Calculated properties

C2/m Ta2Te3(20-1) on P-62m TaN(10-11); r2SCAN+rVV10; work of separation W_sep 0.90 J/m²; d_min (film–substrate) 2.77 Å; work function of the film minus that of the substrate 0.71 eV
Ti2GaC(0001) [P6_3/mmc]/Zr5Si3(0001) [P6_3/mcm] interface; r2SCAN+rVV10; work of separation W_sep 3.86 J/m²; d_min (film–substrate) 2.65 Å; work function of the film minus that of the substrate 0.762 eV
I222 Ag2BaSnSe4(001) on P42/mnm MgSb2O6(001); r2SCAN+rVV10; work of separation W_sep 0.88 J/m²; d_min (film–substrate) 2.38 Å; interfacial dipole energy -0.31 eV
NiSb2(101) [Pnnm]/TaN(100) [Fm-3m] interface; r2SCAN+rVV10; work of separation W_sep 1.72 J/m²; d_min (film–substrate) 2.83 Å; work function of the film minus that of the substrate 1.68 eV
Fm-3m Ag(110) on C2/m NbAs2(20-1), fit 4; r2SCAN+rVV10; work of separation W_sep 1.76 J/m²; d_min (film–substrate) 2.44 Å; work function of the film minus that of the substrate -0.810 eV
SrH2(100) [Pnma]/ZnSe(110) [F-43m] interface; r2SCAN+rVV10; work of separation W_sep 1.13 J/m²; d_min (film–substrate) 1.62 Å; interfacial dipole energy -1.23 eV
Co2MnGe(100) [Fm-3m]/PdSe2(001) [Pbca] interface; r2SCAN+rVV10 (remark: this method failed a lab check: work of separation); work of separation W_sep 2.18 J/m²
YZn(100) [Pm-3m]/InSiTe3(0001) [P-31m] interface; r2SCAN+rVV10 (remark: this method failed a lab check: work of separation); work of separation W_sep 2.07 J/m²